We ran r2SCAN on ZrSn2O6 [Pbcn] and found that its total magnetic moment is 0.00 μB per formula unit.
When CsSm2CuSe4 [Cmcm] is calculated with r2SCAN (remark: 4f moments left out), the total magnetic moment is 0.00 μB per formula unit.
When TaTc3 [Fm-3m] is calculated with r2SCAN, the total magnetic moment is 0.00 μB per formula unit.
We ran r2SCAN+rVV10 on NaLiPdSe2 [Cmc21] and found that its total magnetic moment is 0.00 μB per formula unit.
When CoTiW2S6 [P-6m2] is calculated with r2SCAN+rVV10 (remark: the magnetic order is undecided), the total magnetic moment is 0.00 μB per formula unit.
When LuPdPb [F-43m] is calculated with r2SCAN+rVV10, the total magnetic moment is 0.00 μB per formula unit.
We ran HSE12s on NbMn8Co3 [P3m1] (remark: doubtful: the cell isn't fully relaxed; another spin order may be lower) and found that its total magnetic moment is 38.65 μB per formula unit.
We ran r2SCAN on half-Heusler MgAgSb and found that its total magnetic moment is 0.00 μB per formula unit.
We ran r2SCAN+U on Na2FeMoO4 [P2/m] and found that its total magnetic moment is 0.00 μB per formula unit.
When Y6Co2Pt [Immm] is calculated with r2SCAN, the total magnetic moment is 0.08 μB per formula unit.
We ran PBEsol on TaFeNi2 [I4/mmm] (remark: another spin order may be lower) and found that its total magnetic moment is 1.72 μB per formula unit.
We ran revTPSS on CoIrPt8 [P4/m] (remark: another spin order may be lower) and found that its total magnetic moment is 3.58 μB per formula unit.
We ran r2SCAN on GaSiCN [P3m1] and found that its total magnetic moment is 0.00 μB per formula unit.
We ran r2SCAN+U on Mn2InF5 [P21] and found that its total magnetic moment is 0.00 μB per formula unit.
We ran r2SCAN+U on SrFe3(PO4)3 [Imma] and found that its total magnetic moment is 0.00 μB per formula unit.
When Ca2VO4 [P21/c] is calculated with r2SCAN+U (remark: the magnetic order is undecided), the total magnetic moment is 1.00 μB per formula unit.
When Co2MnSn [Fm-3m] is calculated with LDA, the total magnetic moment is 5.01 μB per formula unit.
When PaTa6Cl18 [R-3] is calculated with r2SCAN+rVV10, the total magnetic moment is 1.0 μB per formula unit.
When FeCo3Ni3 [P63/m] is calculated with PBEsol, the total magnetic moment is 9.33 μB per formula unit.
We ran PBE+U on CrSO3F [Pnma] and found that its total magnetic moment is 0.00 μB per formula unit.
When MoW2Co [Ama2] is calculated with MS1 (remark: another spin order may be lower), the total magnetic moment is 1.94 μB per formula unit.
We ran r2SCAN on C14 ScFe2 [P63/mmc] and found that its total magnetic moment is 3.43 μB per formula unit.
When SbOF [P212121] is calculated with r2SCAN+rVV10, the total magnetic moment is 0.00 μB per formula unit.
We ran HSE06 on YMoB4 [Pbam] and found that its total magnetic moment is 0.00 μB per formula unit.
We ran r2SCAN+rVV10 on Pb2Sn2SbP2 [R-3m] and found that its total magnetic moment is 0.00 μB per formula unit.
We ran PBE on Rh2MnSi [Fm-3m] and found that its total magnetic moment is 4.70 μB per formula unit.
When LaNb2O6 [C2/m] is calculated with r2SCAN, the total magnetic moment is 0.00 μB per formula unit.
When ZnTiV2O8 [C2/m] is calculated with HSE06, the total magnetic moment is 0.00 μB per formula unit.
We ran r2SCAN on WTeO5 [Pmm2] and found that its total magnetic moment is 0.00 μB per formula unit.
When BaGe2O4 [P212121] is calculated with r2SCAN, the total magnetic moment is 0.00 μB per formula unit.
When B20-type MnGe is calculated with LDA (remark: other calculations of this phase find no net moment), the total magnetic moment is 0.97 μB per formula unit.
When LaZrTi [P4/nmm] is calculated with r2SCAN, the total magnetic moment is 0.00 μB per formula unit.